Computed values

We ran DFT-PBEsol on Ru2CoNi (P2/m) and found that its volume of the unit cell (4 atoms) is 49.27 Å³.
When BaMn2Pb2 (I4/mmm) is calculated with vdW-DF-cx, the cell volume is 261.9 Å³, the number of atoms in the cell is 10 and the volume per atom is 26.19 Å³.
When U3ZrN4 (Cmmm) is calculated with DFT-r2SCAN, the volume of the conventional unit cell is 222.9 Å³ and the number of atoms in the cell is 16.
When GeO (Pca21) is calculated with rev-vdW-DF2, the conventional cell volume (Z = 4) is 131.1 Å³.
We ran PET-OMat-S (machine-learned potential) on NpNi2 (R-3m) (remark: doubtful) and found that its cell volume (hexagonal axes, Z = 6) is 259.7 Å³.
When BaSrHfTiO6 (F-43m) is calculated with DFT-r2SCAN, the unit cell volume is 530.5 Å³ and the number of atoms in the cell is 40.
When Ti3AlN (Pm-3m) is calculated with MACE-MPA-0 (machine-learned potential), the cell volume is 70.32 Å³, the number of formula units Z is 1 and the volume per atom is 14.06 Å³.
When Sc2InAlN4 (C2/m) is calculated with DFT-PBEsol, the unit-cell volume is 175.0 Å³ and the number of atoms in the cell is 16.
We ran PET-MAD-S 1.6 (machine-learned potential) on CdHgTe2 (P3m1) and found that its unit cell volume is 141.6 Å³ and its number of formula units Z is 1.
We ran MACE-MPA-0 (machine-learned potential) on UFe4B (P6/mmm) and found that its unit cell volume is 147.9 Å³ and its number of formula units Z is 2.
When K4BrCl3 (Im-3m) is calculated with PET-OMat-S (machine-learned potential), the unit cell volume is 472.2 Å³ and the number of formula units Z is 2.
We ran DFT-PBEsol on SrCa2AgN (P4/mmm) and found that its unit cell volume is 120.3 Å³ and its number of atoms in the cell is 5.
When L12 CrPt3 (Pm-3m) is calculated with DFT-PBE, the cell volume (4 atoms) is 60.00 Å³.
We ran r²SCAN+D3(BJ) on Y6Rh5Pd (Cmmm) and found that its unit cell volume is 475.8 Å³ and its number of atoms in the cell is 24.
When RuIr (P4/mmm) is calculated with PET-OMAD-S (machine-learned potential), the cell volume V is 27.38 Å³ and the number of atoms in the cell is 2.
When RaP2O6 (P-31m) is calculated with SCAN+rVV10, the unit cell volume (Z = 1) is 108.4 Å³ and the volume per atom is 12.05 Å³.
We ran DFT-PBEsol on ZrTaCoSi2 (I-4m2) and found that its volume of the conventional unit cell (10 atoms) is 155.3 Å³.
We ran PET-MAD-S 1.6 (machine-learned potential) on TaSiB2 (R-3m) and found that its unit cell volume (hexagonal axes) is 132.5 Å³ and its number of formula units Z is 3.
When CaMgAu2 (P4/mmm) is calculated with DFT-PBEsol, the conventional cell volume is 80.00 Å³ and the number of atoms in the cell is 4.
We ran DFT-r2SCAN on AgThNSe (P4/nmm) and found that its unit cell volume (Z = 2) is 159.9 Å³ and its volume per atom is 19.99 Å³.
We ran DFT-PBE on ilmenite-type LiNbO3 (R-3) and found that its conventional cell volume (hexagonal axes, 30 atoms) is 343.3 Å³.
When SiCCl3F3 (C2/m) is calculated with r²SCAN+rVV10, the volume of the conventional unit cell (Z = 4) is 643.2 Å³.
We ran DFT-PBE on cubic LaAlO3 (Pm-3m) and found that its conventional cell volume (Z = 1) is 55.61 Å³.
We ran MACE-MPA-0 (machine-learned potential) on BaPdO3 (Pm-3m) and found that its volume of the unit cell (Z = 1) is 70.02 Å³.